formula  space group  case  functional  remark  result
V2Se3  #167  -  rSCAN  not the ground state; doubtful  density of electronic states g(E) within roughly 0.2 eV on either side of the Fermi level 0.837 states/eV per atom
Sc4PdNi3  #166  -3% biaxial (0001) strain at constant perpendicular cell length  GGA-PBEsol  -  density of electronic states g(E) within roughly 0.2 eV on either side of the Fermi level 0.649 states/eV per atom; strain-induced change in total energy 27.03 meV per atom; mean in-plane normal stress in the tension-positive convention -9.598 GPa
As4Te3  R-3m  -  rev-vdW-DF2  -  density of electronic states g(E) within roughly 0.2 eV on either side of the Fermi level 0.078 states/eV per atom
HfRhPtZn  I-4m2  -  SOGGA11  -  density of electronic states g(E) within roughly 0.2 eV on either side of the Fermi level 0.283 states/eV per atom; ⟨vF⟩ 7.376 10⁵ m/s; Drude plasma energy ħω_p averaged over directions 5.163 eV; Drude ħω_p (ab-plane component) 2.883 eV; intraband plasma frequency ωp (E ∥ c) 7.959 eV; orientationally averaged ρλ figure of merit 14.38 10⁻¹⁶ Ω m²